Simulation summary

| Compound | Space group | Theory | Cell volume [Å³] | Number of atoms in the cell | Volume per atom [Å³] |
|---|---|---|---|---|---|
| La2Pd2In | #127 | MACE-MPA-0 (machine-learned potential) | 253.2 | 10 | 25.32 |